Computed values

| formula | symmetry | system | method | remark | result |
|---|---|---|---|---|---|
| rhombohedral NaNbN2 | R-3m, #166 | free holes | r²SCAN+SOC | - | Seebeck coefficient at 300 K and a carrier concentration of 1e+18 cm⁻³ 522 uV/K; Seebeck coefficient at 300 K and a carrier concentration of 1e+19 cm⁻³ 328 uV/K; Seebeck coefficient at 300 K and a carrier concentration of 1e+20 cm⁻³ 159 uV/K; Seebeck coefficient at 300 K and a carrier concentration of 1e+21 cm⁻³ 68 uV/K |
| BaCaMgSb2 | Cmc21 | electrons | HSE06+SOC | - | Seebeck coefficient at 300 K and a carrier concentration of 1e+18 cm⁻³ -374 uV/K; Seebeck coefficient at 300 K and a carrier concentration of 1e+19 cm⁻³ -186 uV/K; Seebeck coefficient at 300 K and a carrier concentration of 1e+20 cm⁻³ -56 uV/K |
| monoclinic La2Ti2SiO9 | C2/m, #12 | free holes | HSE06+SOC | - | Seebeck coefficient at 300 K and a carrier concentration of 1e+18 cm⁻³ 673 uV/K; Seebeck coefficient at 300 K and a carrier concentration of 1e+19 cm⁻³ 474 uV/K; Seebeck coefficient at 300 K and a carrier concentration of 1e+20 cm⁻³ 276 uV/K; Seebeck coefficient at 300 K and a carrier concentration of 1e+21 cm⁻³ 82 uV/K |
| monoclinic Zr2O(AsO4)2 | C2/m, #12 | CB electrons | r²SCAN+SOC | - | Seebeck coefficient at 300 K and a carrier concentration of 1e+18 cm⁻³ -755 uV/K; Seebeck coefficient at 300 K and a carrier concentration of 1e+19 cm⁻³ -557 uV/K; Seebeck coefficient at 300 K and a carrier concentration of 1e+20 cm⁻³ -360 uV/K; Seebeck coefficient at 300 K and a carrier concentration of 1e+21 cm⁻³ -171 uV/K |
| monoclinic Zr2TiSe6 | C2/m, #12 | CB electrons | r²SCAN+SOC | The undoped crystal's own electrons and holes change the coefficient by 10 μV/K or more up to 10¹⁹ per cm³ at 300 K, up to 10²⁰ at 600 K and up to 10²⁰ at 900 K, and the second set's often at heavier doping and lower temperature too. Those values, of which some even have their sign reversed, hang on the gap, and on giving electrons and holes the same relaxation time. r2SCAN usually makes a gap too narrow. HSE06 gives these bands a gap of 0.47 eV | Seebeck coefficient at 300 K and a carrier concentration of 1e+18 cm⁻³ 18 uV/K; Seebeck coefficient at 300 K and a carrier concentration of 1e+19 cm⁻³ -285 uV/K; Seebeck coefficient at 300 K and a carrier concentration of 1e+20 cm⁻³ -208 uV/K; Seebeck coefficient at 300 K and a carrier concentration of 1e+21 cm⁻³ -71 uV/K |
| tetragonal Ag2BeSiTe4 | I-4, #82 | free holes | HSE06+SOC | - | Seebeck coefficient at 300 K and a carrier concentration of 1e+18 cm⁻³ 375 uV/K; Seebeck coefficient at 300 K and a carrier concentration of 1e+19 cm⁻³ 196 uV/K; Seebeck coefficient at 300 K and a carrier concentration of 1e+20 cm⁻³ 90 uV/K; Seebeck coefficient at 300 K and a carrier concentration of 1e+21 cm⁻³ 36 uV/K |
| ULMOF-2 (C14H8Li2O4) | - | CB electrons | HSE06+SOC | - | Seebeck coefficient at 300 K and a carrier concentration of 1e+18 cm⁻³ -684 uV/K; Seebeck coefficient at 300 K and a carrier concentration of 1e+19 cm⁻³ -486 uV/K; Seebeck coefficient at 300 K and a carrier concentration of 1e+20 cm⁻³ -289 uV/K |
| monoclinic Ag2HgSnSe2S2 | C2, #5 | CB electrons | HSE06+SOC | - | Seebeck coefficient at 300 K and a carrier concentration of 1e+18 cm⁻³ -216 uV/K; Seebeck coefficient at 300 K and a carrier concentration of 1e+19 cm⁻³ -76 uV/K; Seebeck coefficient at 300 K and a carrier concentration of 1e+20 cm⁻³ -23 uV/K |